Simulation summary

Nb4MgNa2O8 in P2/m, #10; the Bethe-Salpeter equation (on r2SCAN's bands); E_b^BSE (lowest singlet exciton) 0.193 eV; E(S_1) − E(T_1) 61.4 meV; f_osc (first bright exciton, optimal polarization) 2.5 per nm³; total oscillator strength of the first bright excitonic transition 0.82 per nm³; splitting between the lowest singlet and the first non-dark singlet 0.000 meV; splitting between the lowest singlet exciton and the first bright exciton 0.000 meV